DFT results

Compound & Space group & System & Method & Remark & Result \\
\hline
Ge$_{2}$Sr & R$\bar{3}$m & - & r²SCAN & - & distance to the convex hull 11 meV per atom; cohesive energy (E$_{coh}$) 3.75 eV/atom; electronic density of states at the Fermi level N(E$_{F}$) 0.09 per eV per atom; unrenormalized Sommerfeld coefficient γ$_{0}$ 0.60 mJ/(mol K²); ρ$_{calc}$ 4.96 g/cm^3 \\
GeNiPt$_{5}$Si$_{2}$ & I$\bar{4}$m2 & - & PBEsol+DMFT & - & Sommerfeld parameter γ 6.876 mJ/(mol K²) \\
melt-quenched amorphous Sn$_{0.69}$In$_{0.24}$Al$_{0.07}$O$_{1.85}$ & - & - & r²SCAN+rVV10 & a learned potential made the glass & S$_{vib}$ at T = 300 K 2.38 k_B per atom; vibrational zero-point energy 68.5 meV per atom \\
CuIrRhZr & Pmmm & - & r²SCAN & - & distance to the convex hull 27 meV per atom; cohesive energy (E$_{coh}$) 6.16 eV/atom; electronic density of states at the Fermi level N(E$_{F}$) 0.83 per eV per atom; unrenormalized Sommerfeld coefficient γ$_{0}$ 7.88 mJ/(mol K²); ρ$_{calc}$ 12.54 g/cm^3; formation energy with SOC -0.614 eV/atom \\
As$_{2}$CsRu$_{2}$ & I4/mmm & (101) slab, 3.9 Å film & PBEsol+DMFT & - & Sommerfeld parameter γ 29.950 mJ/(mol K²) \\
AgInCr4Te8 & F-43m & - & r²SCAN+rVV10 & - & distance to the convex hull 0.0 meV per atom; cohesive energy (E$_{coh}$) 3.34 eV/atom; electronic density of states at the Fermi level N(E$_{F}$) 0.03 per eV per atom; unrenormalized Sommerfeld coefficient γ$_{0}$ 1.1 mJ/(mol K²); ρ$_{calc}$ 6.23 g/cm^3; formation energy with SOC -0.418 eV/atom \\
melt-quenched amorphous As$_{0.07}$Te$_{0.28}$Se$_{0.65}$ & - & - & r²SCAN+rVV10 & a learned potential made the glass & S$_{vib}$ at T = 300 K 5.57 k_B per atom; vibrational zero-point energy 21.7 meV per atom \\
melt-quenched amorphous aluminum silicon oxynitride (Si/(Al+Si) = 0.23, N/(N+O) = 0.5) & - & - & r²SCAN+rVV10 & a learned potential made the glass & S$_{vib}$ at T = 300 K 1.43 k_B per atom; vibrational zero-point energy 97.0 meV per atom \\